First-principles data

r²SCAN+U gives monoclinic NiCu$_{2}$O$_{2}$ [#15] a net magnetic moment of 0.00 μB/formula unit.
r2SCAN meta-GGA predicts that trigonal Ru$_{3}$B [#162] has a net magnetic moment of 0.00 μB/formula unit.
r2SCAN meta-GGA predicts that orthorhombic Eu$_{2}$(CO$_{3}$)$_{2}$(C$_{2}$O$_{4}$)·2H$_{2}$O [#38] has a net magnetic moment of 0.00 μB/formula unit.
DFT-LDA predicts that tetragonal OsMnSe$_{2}$ [#115] (remark: another spin order may be lower) has a net magnetic moment of 1.80 μB/formula unit.
r2SCAN meta-GGA predicts that hexagonal Ba$_{5}$Sb$_{3}$ [#193] (remark: the magnetic order is undecided) has a net magnetic moment of 1.00 μB/formula unit.
r²SCAN+rVV10 predicts that hexagonal VSeS [#186] (remark: the magnetic order is undecided) has a net magnetic moment of 0.00 μB/formula unit.
r²SCAN+rVV10 predicts that rhombohedral HfCuO$_{3}$ [#161] (remark: another spin order may be lower) has a net magnetic moment of 1.0 μB/formula unit.
DFT (PBE) gives ZnNi2O4 [Fd-3m] a net magnetic moment of 2.00 μB/formula unit.
r2SCAN meta-GGA gives orthorhombic HgNi$_{2}$Gd [#51] (remark: the magnetic order is undecided) a net magnetic moment of 0.00 μB/formula unit.
r²SCAN+rVV10 predicts that rhombohedral ZrIBr [#148] has a net magnetic moment of 0.00 μB/formula unit.
r2SCAN meta-GGA gives monoclinic V$_{3}$Sb$_{2}$O$_{8}$ [#14] (remark: another spin order may be lower) a net magnetic moment of 5.00 μB/formula unit.
r2SCAN meta-GGA predicts that cubic Mn$_{4}$C [#221] has a net magnetic moment of 5.51 μB/formula unit.
DFT (PBEsol) predicts that cubic Ga$_{3}$Pu [#221] has a net magnetic moment of 0.00 μB/formula unit.
DFT (PBE) gives cubic CoFeRuSi [#216] a net magnetic moment of 4.68 μB/formula unit.
r²SCAN+U predicts that triclinic Ti$_{4}$SrO$_{8}$ [#2] has a net magnetic moment of 0.00 μB/formula unit.
r2SCAN meta-GGA gives monoclinic PdCoFe$_{4}$ [#6] (remark: another spin order may be lower) a net magnetic moment of 13.23 μB/formula unit.
N12-SX gives triclinic SnCuF$_{6}$ [#2] (remark: other calculations of this phase find no net moment) a net magnetic moment of 1.00 μB/formula unit.
DFT (PBE) gives tetragonal Pt$_{6}$CoFe [#99] a net magnetic moment of 0.00 μB/formula unit.
DFT (PBEsol) predicts that MnNi2 [C2/m] has a net magnetic moment of 0.00 μB/formula unit.
r2SCAN meta-GGA gives hexagonal YLuF$_{6}$ [#174] a net magnetic moment of 0.00 μB/formula unit.
r2SCAN meta-GGA predicts that tetragonal WSr$_{3}$Te$_{5}$ [#140] has a net magnetic moment of 0.00 μB/formula unit.
r²SCAN+rVV10 predicts that tetragonal Zn$_{2}$SeS [#112] has a net magnetic moment of 0.00 μB/formula unit.
r²SCANh gives Ca24Sn3XeO32 [P4/mmm] a net magnetic moment of 0.00 μB/formula unit.
RPBE gives monoclinic CrLiGe$_{2}$O$_{6}$ [#14] a net magnetic moment of 3.0 μB/formula unit.